formula	symmetry	method	imaginary part of the interband dielectric function at 0.5 eV	imaginary part of the interband dielectric function at 0.75 eV	imaginary part of the interband dielectric function at 1 eV	imaginary part of the interband dielectric function at 1.25 eV	imaginary part of the interband dielectric function at 1.5 eV	imaginary part of the interband dielectric function at 2 eV
scandium nickel antimonide (ScNiSb)	#194	r2SCAN	32	32	20	19	17	15
intermetallic TaAu	#129	r2SCAN	32	23	21	19	19	25